Simulation summary

r²SCAN gives K3Au5In in Imma a unscreened plasma energy of free electrons of 2.70 eV, a least unscreened plasma energy over polarisations of 2.25 eV, a plasmonic quality −ε1/ε2 at 633 nm of 0.09, a sunlight absorbed by an opaque piece of 46 %, a daylight through a 10 nm film of 30 % and a width of hyperbolic range of 0.00 eV.

r2SCAN+U predicts that BiNi2SnO6 in R3 has a shear modulus of 72.7 GPa, a Young's modulus of 189 GPa, a Poisson ratio of 0.30, a density of 7.67 g/cm³, a hydrostatic bulk modulus of 157 GPa and a universal anisotropy index of 0.15.

r²SCAN gives indium phosphite in P6_3/m a mean Bader charge (In) of 2.13 e, a mean Bader charge (H) of -0.58 e, a mean Bader charge (P) of 3.69 e and a mean Bader charge (O) of -1.51 e.

r²SCAN gives Mg2Au in Pnma a mean energy of a set of vacancies of 0.85 eV.

r²SCAN predicts that Hf2N2Se in Immm (remark: doubtful) has a mean electron mass of 0.45 m_e.

r²SCAN gives Co2NiGe2 in Pmma a states at the Fermi level per eV per atom of its element (Co 3d) of 0.69, a states at the Fermi level per eV per atom of its element (Ni 3d) of 0.45, a states at the Fermi level per eV per atom of its element (Ge 4s) of 0.021 and a states at the Fermi level per eV per atom of its element (Ge 4p) of 0.17.

r²SCAN gives SrNiSi2 in R-3m a states at the Fermi level of 0.29 per eV per atom.

r²SCAN gives AgRh2Se4 in Fd-3m a reflectance (450 nm) of 47 %, a reflectance (550 nm) of 43 %, a reflectance (633 nm) of 40 % and a reflectance (650 nm) of 40 %.

r²SCAN gives Ti2FePt9 in P4/mmm a shear modulus of 111 GPa, a Young's modulus of 290 GPa, a Poisson ratio of 0.31, a density of 17.7 g/cm³, a hydrostatic bulk modulus of 255 GPa and a universal anisotropy index of 0.32.

GGA-PBEsol predicts that the (010) face of Ag2HgGeSe3Te in Cm (4.2 Å thick film) has a calculated band gap of 1.56 eV.

r2SCAN+SOC predicts that holes in Ba3Te2O9 in P63/mmc has a Seebeck coefficient at 900 K (doping 1e+18 per cm³) of 808 μV/K, a Seebeck coefficient at 900 K (doping 1e+19 per cm³) of 609 μV/K, a Seebeck coefficient at 900 K (doping 1e+20 per cm³) of 411 μV/K and a Seebeck coefficient at 900 K (doping 1e+21 per cm³) of 218 μV/K.

r²SCAN gives RbAu2Pb2 in C2/m a mean Bader charge (Rb) of 0.77 e, a mean Bader charge (Au) of -0.65 e and a mean Bader charge (Pb) of 0.26 e.

DD-RSH-CAM gives a substitutional sulfur impurity at the oxygen site in aluminium oxide in Pbcn (Wyckoff position 8d at (0.15, 0.39, 0.4)) (remark: further charges may be stable) a transition level above valence band (+4/+2) of 2.52 eV, a transition level below conduction band (+4/+2) of 6.81 eV, a transition level above valence band (+2/0) of 3.14 eV and a transition level below conduction band (+2/0) of 6.19 eV.

r²SCAN predicts that LaCuO3 in Pbcm has a static permittivity of 13.9.

r²SCAN gives strontium chromate in I4_1/a a shear modulus of 32.4 GPa, a Young's modulus of 85.3 GPa, a Poisson ratio of 0.32, a density of 4.08 g/cm³, a hydrostatic bulk modulus of 77.2 GPa and a universal anisotropy index of 0.78. When SrCrO4 (monoclinic, P21/c) is measured, the density is 3.895 g/cm³ (288 K).

r²SCAN predicts that the (001) face of BaSr2TiO5 in Immm (terminated by Sr over 2 O) has a filled surface states above valence top of 0.26 eV and a tensile surface stress averaged over directions of 0.1 N/m.

r2SCAN+rVV10 gives La3CBi in Cmmm a magnetisation of 0.035 T and a spin polarisation at Fermi level of 0.0 %.

r²SCAN predicts that ABW-type CsAlSiO4 (at a temperature of 300 K) has a median speed (heat carriers) of 2.7 km/s.

r²SCAN predicts that Hf2SiN4 in P-4m2 has a density of 9.03 g/cm³, an energy above competing phases of 132 meV/atom, a cohesive energy of 6.77 eV/atom and a states at Fermi level of 0.20 per eV per atom.

r2SCAN+rVV10 predicts that Ac3AuSiS7 in P6_3 has a nearest neighbours (Si–S) of 2.11 Å, a nearest neighbours (Au–S) of 2.45 Å and a nearest neighbours (Ac–S) of 3.01 Å.

r²SCAN gives SrAg6Al2 in P4/mmm a mean Bader charge (Sr) of 1.40 e, a mean Bader charge (Ag) of -0.45 e and a mean Bader charge (Al) of 0.66 e.

HSE06 gives a substitutional silicon impurity at the aluminum site in Ti2AlN MAX phase (substitution level 1/8) a density of states within about 0.4 eV of the Fermi level of 0.334 states/eV per atom.

r²SCAN gives NiRh6Pt5 in Immm a net moment of 0.43 μB/atom.

HSEsol gives Zr2TiV6Mn3 in Immm (+1% uniaxial strain along [001], other dimensions held) a density of states within about 0.4 eV of the Fermi level of 0.752 states/eV per atom.

r²SCAN gives Ba7CaIr2O12 in R32 an other spins edge below the valence band top of 0.15 eV and an other spins edge above the conduction band bottom of 1.87 eV.

r2SCAN+rVV10 with HSE06 band edges predicts that tetragonal BaSrTi2O6 (110) [perovskite (100)] with a cubic Ag (100) overlayer (remark: this method failed a lab check: a barrier's change between two metals on one substrate) has an electron barrier of 0.129 eV and a hole barrier of 3.18 eV.

r²SCAN predicts that Sc2MgPd4Sn in R-3m has a permittivity at 633 nm (ε1) of -3.4 and a permittivity at 633 nm (ε2) of 6.5.

r2SCAN+rVV10 gives Cs8Au4HBr3 in R-3m a nearest neighbours (Cs–H) of 3.42 Å, a nearest neighbours (Cs–Au) of 3.55 Å and a nearest neighbours (Cs–Br) of 3.56 Å.

Meep, on r2SCAN with the gap of HSE06 predicts that Sc2W3O12 in Pbcn has a wire-grid extinction ratio at 193 nm of 19.8 dB and a wire-grid transmittance at 193 nm of 28 %.

HSE06 predicts that an interstitial hydrogen atom in MgHgSe2 in P3m1 has a transition level above valence band (+1/0) of 1.15 eV and a transition level below conduction band (+1/0) of 0.00 eV.

r2SCAN+SOC gives electrons in the conduction band of magnesium nickel hydride in C2/c a Seebeck coefficient at 300 K (doping 1e+18 per cm³) of -562 μV/K, a Seebeck coefficient at 300 K (doping 1e+19 per cm³) of -365 μV/K, a Seebeck coefficient at 300 K (doping 1e+20 per cm³) of -176 μV/K and a Seebeck coefficient at 300 K (doping 1e+21 per cm³) of -53 μV/K.

Eliashberg theory (on r2SCAN's linear response, with PBEsol's spin-orbit correction) predicts that Ta5W in C2/m has a Sommerfeld coefficient γ in r2SCAN, with any correction for spin-orbit coupling of 25.44 mJ/(mol K²), a superconducting temperature by anisotropic Eliashberg theory in r2SCAN, with any correction for spin-orbit coupling of 4.3 K, an electron-phonon coupling λ in r2SCAN, with any correction for spin-orbit coupling of 0.72, a superconducting temperature by isotropic Eliashberg theory in r2SCAN, with any correction for spin-orbit coupling of 4.1 K, a spread of the superconducting gap over the Fermi surface in r2SCAN, with any correction for spin-orbit coupling of 36 % and a London penetration depth without defects in r2SCAN, with any correction for spin-orbit coupling of 38 nm.